Computed values

Sr$_4$SbAsO (I4mm); the RPA on formation and cohesion (on r2SCAN's orbitals); formation energy by the RPA: -1.82 eV per atom; cohesive energy by the RPA: 3.84 eV per atom
YNiZn4 (P-6m2); the RPA on formation and cohesion (on r2SCAN's orbitals); formation energy by the RPA: -0.35 eV per atom; cohesive energy by the RPA: 2.51 eV per atom